CdIn2Sn (P4/mmm, tetragonal); r2SCAN+rVV10; highest plasma frequency of any direction 9.38 eV